Computed values

We ran HSE06 hybrid DFT on a Mo-on-Nb substitution in R-niobium(V) oxide (space group No. 12) and found that its zero-phonon energy for hole capture at a centre of charge 0 is 2.65 eV, its relaxation energy E_rel (hole capture, initial charge 0) is 1.12 eV, its avg. phonon energy (h⁺ capture at q = 0) is 89 meV, its Huang–Rhys factor (lower bound) for hole capture in the 0 charge state is 12.5, its classical energy barrier for hole capture by multiphonon emission at charge 0 is 0.53 eV and its photoluminescence peak energy for radiative recombination of a valence-band hole with the defect in charge state 0 is 1.54 eV.